Computed values

Task: estimate the strained cells' levels (r2SCAN, without spin-orbit coupling) result for Ba2AuBi (space group Fm-3m).
Answer: electrons' deformation potential 2.9 eV

Task: estimate the strained cells' levels (r2SCAN, without spin-orbit coupling) result for Cu2ZnSiTeSe3 (space group P1) (temperature: 600, bands: hse06, carriers: electrons, doping: 19).
Answer: electrons' deformation potential 6.0 eV

Task: estimate the strained cells' levels (r2SCAN, without spin-orbit coupling) result for CuCdAuSiTe4 (space group I-4) (temperature: 600, bands: hse06, carriers: electrons, doping: 19).
Answer: electrons' deformation potential 6.3 eV